First-principles data

| crystal | symmetry | theory | remark | result |
|---|---|---|---|---|
| Cd2MgZn3S6 | P1 | r2SCAN | - | volume of the unit cell 262.4 Å³; number of formula units Z 1 |
| Cu₂HgRuSe₄ (copper mercury ruthenium selenide) | I4̄2m, tetragonal | r2SCAN+rVV10 | - | volume of the unit cell (16 atoms) 356.2 Å³ |
| Sr-La-Co compound SrLaCo | Cmcm, orthorhombic | PBEsol | - | cell volume (12 atoms) 367.4 Å³; volume per atom 30.62 Å³ |
| SrTaO₃ (strontium tantalum oxide) | Imma, orthorhombic | HSE06 | - | unit-cell volume 260.6 Å³; number of atoms in the cell 20 |
| MnCdAsCl | R3m, rhombohedral | PET-OMat-S (machine-learned potential) | not the ground state | unit cell volume (hexagonal axes, 12 atoms) 332.9 Å³ |
| Cu-In-Sn compound CuInSn | P4₂/mmc, tetragonal | PBEsol | - | unit cell volume (Z = 2) 126.0 Å³; volume per atom 21.00 Å³ |
| Ga₂₆VN₂₇ (gallium vanadium nitride) | Fm3̄m, cubic | r2SCANh | - | cell volume 2007 Å³; number of formula units Z 4 |
| ZrNbWN₅ (zirconium niobium tungsten nitride) | P2₁/c, monoclinic | r2SCAN | - | conventional cell volume (32 atoms) 424.6 Å³ |
| CaPbZr₂O₆ (calcium lead zirconium oxide) | Pmm2, orthorhombic | PBE | - | cell volume V 147.6 Å³; number of atoms in the cell 10; volume per atom 14.76 Å³ |
| Co₈Ge (cobalt germanide) | I4/mmm, tetragonal | r2SCAN | - | volume of the conventional unit cell (18 atoms) 200.6 Å³ |
| Ba-Ni-Zn compound BaNiZn | P6₃/mmc, hexagonal | r2SCAN+rVV10 | - | unit-cell volume 144.9 Å³; number of formula units Z 2 |
| antiperovskite SnCa₃O | Pm3̄m, cubic | SevenNet-l3i5 (machine-learned potential) | - | volume of the unit cell 114.1 Å³; number of formula units Z 1; volume per atom 22.82 Å³ |
| Ta-Ga compound Ta₃Ga | Pm3̄n, cubic | r2SCAN | - | unit cell volume 137.8 Å³; number of formula units Z 2 |
| B2 PtAl | Pm-3m | r2SCAN | - | cell volume (2 atoms) 28.81 Å³ |
| CaSe | P63/mmc | PBEsol | - | unit cell volume 102.6 Å³; number of atoms in the cell 4 |
| UHg2 | P6/mmm | MACE-MPA-0 (machine-learned potential) | - | unit cell volume 69.38 Å³; number of atoms in the cell 3 |
| Pd₅Cu₂Si (palladium copper silicide) | Pbam, orthorhombic | r2SCAN | - | unit cell volume (Z = 2) 219.0 Å³; volume per atom 13.69 Å³ |
| SrCrO₃ (strontium chromium oxide) | C222₁, orthorhombic | r2SCAN+U | - | unit cell volume (40 atoms) 472.0 Å³ |
| Cr₂Zr₂Sc₄ON | I4/mmm, tetragonal | r2SCAN | doubtful | cell volume V (20 atoms) 350.1 Å³ |
| Zr₂SSeTe₂ | R3m, rhombohedral | rVV10 | - | cell volume V (hexagonal axes) 502.6 Å³; number of formula units Z 3 |
| Ni8O7 | R-3m | r2SCAN | - | volume of the conventional unit cell (hexagonal axes) 418.0 Å³; number of formula units Z 3 |
| W4MnCr7Ge2Si2 | Fmm2 | MACE-MPA-0 (machine-learned potential) | - | unit cell volume (64 atoms) 840.4 Å³; volume per atom 13.13 Å³ |
| Ba2CrSbO6 | Fm-3m | N12 | - | volume of the unit cell 510.9 Å³; number of atoms in the cell 40 |
| Hf6RhGa2 | P-62m | SevenNet-0 (machine-learned potential) | - | unit-cell volume 179.0 Å³; number of atoms in the cell 9 |
| PtSiGe | Pmn2₁, orthorhombic | HSE12 | - | cell volume V 99.26 Å³; number of atoms in the cell 6 |
| Cu2HgSiSe4 | I-42m | r2SCAN | - | unit cell volume 360.2 Å³; number of atoms in the cell 16; volume per atom 22.52 Å³ |
| face-centered cubic Ag | - | PBEsol | - | unit cell volume 66.46 Å³; number of atoms in the cell 4; volume per atom 16.61 Å³ |
| wurtzite MgTe | P6₃mc, hexagonal | PET-MAD (a learned potential that was trained on r2SCAN), at its own relaxed structure and not DFT's | - | unit cell volume 135.3 Å³; number of atoms in the cell 4 |
| Ta-Au compound TaAu | P4/mmm, tetragonal | PBEsol | - | cell volume V 33.96 Å³; number of atoms in the cell 2 |
| AlGaCu₂Te₂Se₂ | C2, monoclinic | MACE-MPA-0 (machine-learned potential) | - | unit-cell volume 405.4 Å³; number of formula units Z 2 |
| Nb₂SnVS₈ (niobium tin vanadium sulfide) | Pmm2, orthorhombic | r2SCAN+D3(BJ) | - | cell volume V (Z = 1) 241.5 Å³; volume per atom 20.12 Å³ |
| Hf-Os-Rh compound Hf₂OsRh | P4/mmm, tetragonal | r2SCAN | - | unit cell volume 68.20 Å³; number of formula units Z 1 |